DFT results

Ca4InIr in #2 was studied in r2SCAN, where its unit cell volume (Z = 2) equals 356.0 Å³ and its volume per atom equals 29.67 Å³.

Al2Cu3O12W2 in #201 was studied in r2SCAN+U, where its cell volume V (38 atoms) equals 383.0 Å³ and its volume per atom equals 10.08 Å³.

AsB4N3 in #215 was studied in PBE, where its volume of the unit cell (8 atoms) equals 62.70 Å³ and its volume per atom equals 7.838 Å³.

Within PBE, Sr2ZrNbO6 in P4/mmm is found to have a volume of the unit cell of 139.6 Å³, a number of formula units Z of 1 and a volume per atom of 13.96 Å³.

ZrO2 in I4/m was studied in WC, where its volume of the unit cell (Z = 8) equals 341.8 Å³ and its volume per atom equals 14.24 Å³.

RbI2 in I4/mmm was studied in PBEsol, where its unit cell volume (12 atoms) equals 571.6 Å³.

Within r2SCAN, CoFe3Pd12 in #123 is found to have a volume of the conventional unit cell of 229.8 Å³ and a number of formula units Z of 1.

Au2Ga2C3 in R3m was studied in PET-MAD-S 1.6 (machine-learned potential), where its cell volume (hexagonal axes) equals 299.2 Å³, its number of atoms in the cell equals 21 and its volume per atom equals 14.25 Å³.

Within MACE-MPA-0 (machine-learned potential), AgAl4Ni2Pt in #38 is found to have a unit-cell volume (16 atoms) of 220.1 Å³.

Co3Ni8 in #12 was studied in r2SCAN, where its cell volume V (Z = 2) equals 232.5 Å³.

Al4TaTi2 in #139 was studied in r2SCAN+rVV10, where its unit cell volume equals 225.3 Å³ and its number of atoms in the cell equals 14.

S4SeZn5 in #160 was studied in HSE06, where its unit cell volume (hexagonal axes) equals 617.3 Å³ and its number of formula units Z equals 3.

Be4IrIn in F-43m was studied in PBEsol, where its cell volume V (24 atoms) equals 253.3 Å³ and its volume per atom equals 10.56 Å³.

Within r2SCAN, GaGeK in #129 is found to have a conventional cell volume of 154.0 Å³ and a number of formula units Z of 2.

Ag2InO4Sc in #164 was studied in rMS-RPBEl, where its volume of the unit cell equals 118.1 Å³ and its number of atoms in the cell equals 8.

Within PET-OMat-S (machine-learned potential), Cu2HgSSiTe3 in #8 is found to have a cell volume V (Z = 2) of 420.6 Å³.

Within PBEsol, BaMg3Te4 in #221 is found to have a cell volume of 248.5 Å³ and a number of atoms in the cell of 8.

Sc3P2S in Immm was studied in r2SCAN, where its unit cell volume equals 221.2 Å³ and its number of formula units Z equals 2.

Within revTPSS, B2 ScAg in Pm-3m is found to have a cell volume V of 39.14 Å³, a number of formula units Z of 1 and a volume per atom of 19.57 Å³.

ZnCuCo4S8 in F-43m was studied in PBE, where its cell volume V (Z = 4) equals 873.0 Å³.

Zr2SSe3 in P-3m1 was studied in GFN1-xTB (tight binding) (remark: doubtful: it relaxed to a cell whose proportions differ from the given one's by over 8%), where its unit cell volume equals 277.5 Å³ and its number of formula units Z equals 2.

Ir2AsPO8 in Imm2 was studied in vdW-DF-cx (remark: doubtful: the cell isn't fully relaxed), where its cell volume equals 246.1 Å³, its number of atoms in the cell equals 24 and its volume per atom equals 10.25 Å³.

AsIn3P2 in #156 was studied in PBEsol, where its unit cell volume equals 157.9 Å³ and its number of atoms in the cell equals 6.

Within optB88-vdW, silica in #140 is found to have a cell volume V (Z = 4) of 143.5 Å³.